Calculations on CuAu(101) on Ta2O5(111) (B-type pentoxide structure) with r²SCAN+rVV10 yield a metal–substrate distance of 1.93 Å. Calculations on TiAl(101) on a Si-ended W5Si3(110) substrate with r²SCAN+rVV10 yield a metal–substrate distance of 1.74 Å. With r²SCAN+rVV10, we obtain for CuAu(101) on TeO2(100) (paratellurite structure) a metal–substrate distance of 2.52 Å. With r²SCAN+rVV10, we obtain for CuPd(110) on an anatase-structured TiO2(001) substrate a metal–substrate distance of 1.89 Å. Calculations on V(110) on LaAlO3(10−10) (rhombohedral perovskite structure) with r²SCAN+rVV10 (remark: the interface didn't stay intact) yield a metal–substrate distance of 1.19 Å. With r²SCAN+rVV10, we obtain for Co(0001) on Hf-ended SrHfO3(101) (orthorhombic perovskite structure) a metal–substrate distance of 2.22 Å. Calculations on Rh(111) on a polar orthorhombic hafnia-structured HfO2(100) substrate with r²SCAN+rVV10 yield a metal–substrate distance of 1.64 Å. Calculations on Cu(001) on YF3(111) (β-YF3 structure) with r²SCAN+rVV10 yield a metal–substrate distance of 2.00 Å.